Simulation summary

Calculations on CrFeRbTe3 (P21/m) with r2SCAN+rVV10 yield a number of 4p electrons per rubidium atom in filled states of 6.0, an occupied Rb 4p band center relative to the Fermi level of -11.99 eV, a number of 3d electrons per iron atom in filled states of 6.6, an occupied Fe 3d band center relative to the Fermi level of -3.36 eV, a number of 3d electrons per chromium atom in filled states of 4.9 and an occupied Cr 3d band center relative to the Fermi level of -2.29 eV.
With r2SCAN+rVV10, we obtain for Hf2Sb2S7 (Imm2) a number of 5d electrons per hafnium atom in filled states of 2.7, a number of 5s electrons per antimony atom in filled states of 1.8, a centre of gravity of the occupied Sb 5s states with respect to the top of the valence band of -8.25 eV, a number of 5p electrons per antimony atom in filled states of 2.4, a number of 3p electrons per sulfur atom in filled states of 4.6 and a centre of gravity of the occupied S 3p states with respect to the top of the valence band of -2.54 eV.
Calculations on Sc6SiBi2 (P-62m) with DFT-r2SCAN yield a number of 6p electrons per bismuth atom in filled states of 4.0 and an occupied Bi 6p band center relative to the Fermi level of -3.19 eV.
Calculations on Zn2RhMgBa (P4/mmm) with DFT-r2SCAN yield a number of 5p electrons per barium atom in filled states of 6.0, an occupied Ba 5p band center relative to the Fermi level of -14.21 eV, a number of 4d electrons per rhodium atom in filled states of 9.0, an occupied Rh 4d band center relative to the Fermi level of -2.31 eV, a number of 3d electrons per zinc atom in filled states of 10 and an occupied Zn 3d band center relative to the Fermi level of -6.95 eV.
With DFT-r2SCAN, we obtain for Pt3Si2 (Cmcm) a number of 5d electrons per platinum atom in filled states of 9.0, an occupied Pt 5d band center relative to the Fermi level of -4.29 eV, a number of 3p electrons per silicon atom in filled states of 2.7 and an occupied Si 3p band center relative to the Fermi level of -5.11 eV.
Calculations on Hf2NaK3S6 (C2/m) with DFT-r2SCAN yield a number of 3p electrons per potassium atom in filled states of 6.0, a centre of gravity of the occupied K 3p states with respect to the top of the valence band of -13.09 eV, a number of 5d electrons per hafnium atom in filled states of 2.5, a number of 3p electrons per sulfur atom in filled states of 5.0 and a centre of gravity of the occupied S 3p states with respect to the top of the valence band of -1.68 eV.
Calculations on Au2AgSrGe (Imm2) with DFT-r2SCAN yield a number of 4d electrons per silver atom in filled states of 9.8, an occupied Ag 4d band center relative to the Fermi level of -4.94 eV, a number of 5d electrons per gold atom in filled states of 9.7, an occupied Au 5d band center relative to the Fermi level of -4.60 eV, a number of 4s electrons per germanium atom in filled states of 1.6 and an occupied Ge 4s band center relative to the Fermi level of -8.78 eV.
With DFT-r2SCAN, we obtain for Al5Pt3Ca (Cmcm) a number of 5d electrons per platinum atom in filled states of 9.1, an occupied Pt 5d band center relative to the Fermi level of -4.16 eV, a number of 3p electrons per aluminum atom in filled states of 2.3 and an occupied Al 3p band center relative to the Fermi level of -3.95 eV.
Calculations on InLiSe2 (R-3m) with DFT-r2SCAN yield a number of 5s electrons per indium atom in filled states of 1.0, a centre of gravity of the occupied In 5s states with respect to the top of the valence band of -5.51 eV, a number of 5p electrons per indium atom in filled states of 1.6, a number of 4p electrons per selenium atom in filled states of 4.8 and a centre of gravity of the occupied Se 4p states with respect to the top of the valence band of -1.89 eV.
With DFT-r2SCAN, we obtain for Al4Au3MgBa2 (P-4m2) a number of 5p electrons per barium atom in filled states of 6.0, an occupied Ba 5p band center relative to the Fermi level of -13.28 eV, a number of 5d electrons per gold atom in filled states of 9.6, an occupied Au 5d band center relative to the Fermi level of -5.03 eV, a number of 3p electrons per aluminum atom in filled states of 2.6 and an occupied Al 3p band center relative to the Fermi level of -2.36 eV.
With DFT-r2SCAN, we obtain for SnRuTi (Pnma) a number of 3d electrons per titanium atom in filled states of 2.9, an occupied Ti 3d band center relative to the Fermi level of -2.02 eV, a number of 4d electrons per ruthenium atom in filled states of 7.6, an occupied Ru 4d band center relative to the Fermi level of -2.52 eV, a number of 5s electrons per tin atom in filled states of 1.3 and an occupied Sn 5s band center relative to the Fermi level of -8.55 eV.
With DFT-r2SCAN, we obtain for IrSr2O4 (I4/mmm) a number of 5d electrons per iridium atom in filled states of 6.7, an occupied Ir 5d band center relative to the Fermi level of -4.09 eV, a number of 2p electrons per oxygen atom in filled states of 5.1 and an occupied O 2p band center relative to the Fermi level of -4.01 eV.
With DFT-r2SCAN, we obtain for Ba3Sc2H2O5 (I4/mmm) a number of 5p electrons per barium atom in filled states of 5.9, a centre of gravity of the occupied Ba 5p states with respect to the top of the valence band of -10.87 eV, a number of 3d electrons per scandium atom in filled states of 1.3, a centre of gravity of the occupied Sc 3d states with respect to the top of the valence band of -1.99 eV, a number of 2p electrons per oxygen atom in filled states of 5.2 and a centre of gravity of the occupied O 2p states with respect to the top of the valence band of -1.51 eV.
Calculations on Rb5Cs2O2Cl3 (I4/mmm) with r2SCAN+rVV10 yield a number of 3p electrons per chlorine atom in filled states of 5.8 and a centre of gravity of the occupied Cl 3p states with respect to the top of the valence band of -4.22 eV.
With DFT-r2SCAN, we obtain for Sr2S2O7 (Cm) a number of 3p electrons per sulfur atom in filled states of 1.6, a centre of gravity of the occupied S 3p states with respect to the top of the valence band of -5.95 eV, a number of 2p electrons per oxygen atom in filled states of 5.0 and a centre of gravity of the occupied O 2p states with respect to the top of the valence band of -3.56 eV.
With r2SCAN+rVV10, we obtain for CdGdCsTe3 (Cmcm) a number of 5p electrons per cesium atom in filled states of 6.0, a centre of gravity of the occupied Cs 5p states with respect to the top of the valence band of -8.44 eV, a number of 5d electrons per gadolinium atom in filled states of 1.9, a number of 4f electrons per gadolinium atom in filled states of 7.1, a centre of gravity of the occupied Gd 4f states with respect to the top of the valence band of -5.18 eV and a number of 4d electrons per cadmium atom in filled states of 10.
With r2SCAN+U+rVV10, we obtain for Mn(N2H5)Cl3·2H2O (P21/c) a number of 2p electrons per oxygen atom in filled states of 5.1, a centre of gravity of the occupied O 2p states with respect to the top of the valence band of -5.10 eV, a number of 3p electrons per chlorine atom in filled states of 5.7 and a centre of gravity of the occupied Cl 3p states with respect to the top of the valence band of -2.01 eV.
Calculations on Pt2PdMg3Y3 (P-62m) with DFT-r2SCAN yield a number of 4d electrons per yttrium atom in filled states of 2.2, an occupied Y 4d band center relative to the Fermi level of -2.38 eV, a number of 4d electrons per palladium atom in filled states of 9.6, an occupied Pd 4d band center relative to the Fermi level of -3.47 eV, a number of 5d electrons per platinum atom in filled states of 9.1 and an occupied Pt 5d band center relative to the Fermi level of -3.54 eV.
Calculations on Pd3Yb2Ge5 (Ibam) with DFT-r2SCAN yield a number of 4s electrons per germanium atom in filled states of 1.3, an occupied Ge 4s band center relative to the Fermi level of -8.89 eV, a number of 4p electrons per germanium atom in filled states of 2.7 and an occupied Ge 4p band center relative to the Fermi level of -3.56 eV.
With DFT-r2SCAN, we obtain for AmLiO2 (Pnma) a number of 6d electrons per americium atom in filled states of 1.2, an occupied Am 6d band center relative to the Fermi level of -4.73 eV, a number of 5f electrons per americium atom in filled states of 6.3, an occupied Am 5f band center relative to the Fermi level of -1.07 eV, a number of 2p electrons per oxygen atom in filled states of 4.9 and an occupied O 2p band center relative to the Fermi level of -4.25 eV.
With DFT-r2SCAN, we obtain for Pd2Pt3Zn2 (C2/m) a number of 4d electrons per palladium atom in filled states of 9.4, an occupied Pd 4d band center relative to the Fermi level of -2.87 eV, a number of 5d electrons per platinum atom in filled states of 9.1, an occupied Pt 5d band center relative to the Fermi level of -3.11 eV, a number of 3d electrons per zinc atom in filled states of 10 and an occupied Zn 3d band center relative to the Fermi level of -7.27 eV.
With r2SCAN+rVV10, we obtain for Np3LiCs3Se8 (R-3m) a number of 5p electrons per cesium atom in filled states of 6.0, a centre of gravity of the occupied Cs 5p states with respect to the top of the valence band of -8.50 eV, a number of 6d electrons per neptunium atom in filled states of 2.3, a number of 5f electrons per neptunium atom in filled states of 3.9, a centre of gravity of the occupied Np 5f states with respect to the top of the valence band of -0.79 eV and a number of 4p electrons per selenium atom in filled states of 4.6.
Calculations on Zn2Mg9Ba3 (Immm) with DFT-r2SCAN yield a number of 5p electrons per barium atom in filled states of 6.0, an occupied Ba 5p band center relative to the Fermi level of -14.08 eV, a number of 3d electrons per zinc atom in filled states of 10 and an occupied Zn 3d band center relative to the Fermi level of -7.18 eV.
Calculations on PtY4TeS2 (P2/m) with DFT-r2SCAN yield a number of 4d electrons per yttrium atom in filled states of 2.1, an occupied Y 4d band center relative to the Fermi level of -3.18 eV, a number of 5d electrons per platinum atom in filled states of 9.0, an occupied Pt 5d band center relative to the Fermi level of -3.47 eV, a number of 5s electrons per tellurium atom in filled states of 1.6 and an occupied Te 5s band center relative to the Fermi level of -12.61 eV.
With r2SCAN+rVV10, we obtain for RbPdVS4 (I4/mcm) a number of 3p electrons per sulfur atom in filled states of 4.5 and a centre of gravity of the occupied S 3p states with respect to the top of the valence band of -2.48 eV.
With r2SCAN+U+rVV10, we obtain for Mg3MnI8 (R-3m) a number of 3d electrons per manganese atom in filled states of 5.3, a centre of gravity of the occupied Mn 3d states with respect to the top of the valence band of -3.81 eV, a number of 5p electrons per iodine atom in filled states of 5.6 and a centre of gravity of the occupied I 5p states with respect to the top of the valence band of -1.86 eV.
Calculations on CaRuAl4Si2 (P4/mmm) with DFT-r2SCAN yield a number of 4d electrons per ruthenium atom in filled states of 7.9, an occupied Ru 4d band center relative to the Fermi level of -2.41 eV, a number of 3p electrons per aluminum atom in filled states of 2.0, an occupied Al 3p band center relative to the Fermi level of -3.96 eV, a number of 3p electrons per silicon atom in filled states of 3.3 and an occupied Si 3p band center relative to the Fermi level of -3.45 eV.
Calculations on SnHg7P4Br6 (P213) with r2SCAN+rVV10 yield a number of 5d electrons per mercury atom in filled states of 9.9, a centre of gravity of the occupied Hg 5d states with respect to the top of the valence band of -6.20 eV, a number of 5s electrons per tin atom in filled states of 1.9, a centre of gravity of the occupied Sn 5s states with respect to the top of the valence band of -4.73 eV, a number of 5p electrons per tin atom in filled states of 1.6 and a number of 3p electrons per phosphorus atom in filled states of 4.0.
With DFT-r2SCAN, we obtain for Sc4CON2 (I4/mmm) a number of 2p electrons per nitrogen atom in filled states of 4.3 and an occupied N 2p band center relative to the Fermi level of -2.85 eV.
With DFT-r2SCAN, we obtain for Sc3B4 (Immm) a number of 3d electrons per scandium atom in filled states of 1.8, an occupied Sc 3d band center relative to the Fermi level of -2.01 eV, a number of 2p electrons per boron atom in filled states of 2.6 and an occupied B 2p band center relative to the Fermi level of -3.23 eV.
With DFT-r2SCAN, we obtain for triclinic Mo6EuS8 a number of 5d electrons per europium atom in filled states of 1.4, a number of 4f electrons per europium atom in filled states of 6.7, an occupied Eu 4f band center relative to the Fermi level of -0.50 eV, a number of 4d electrons per molybdenum atom in filled states of 5.1, an occupied Mo 4d band center relative to the Fermi level of -2.63 eV and a number of 3p electrons per sulfur atom in filled states of 4.5.
With DFT-r2SCAN, we obtain for Sn2AlAu2 (Cmc21) a number of 5p electrons per tin atom in filled states of 2.6 and an occupied Sn 5p band center relative to the Fermi level of -3.11 eV.